HgCd₂Zn₂ in R3̄m by r²SCAN+rVV10 => intraband plasma frequency for a-axis polarisation 8.46 eV, plasma frequency along the b axis 8.46 eV, plasma frequency along the c axis 8.44 eV, largest principal plasma frequency 8.46 eV